Within r²SCAN + SOC, hexagonal ordered W0.25Mo0.75S2 (No. 187) (remark: The undoped crystal's own electrons and holes change the coefficient by 10 μV/K or more up to 10¹⁸ per cm³ at 900 K, and the second set's often at heavier doping and lower temperature too. Those values hang on the gap, and on giving electrons and holes the same relaxation time. r2SCAN usually makes a gap too narrow) is found to have a carrier concentration n = p in the undoped material at 600 K of 9.3e+15 cm^-3 and a carrier concentration n = p in the undoped material at 900 K of 4.2e+17 cm^-3.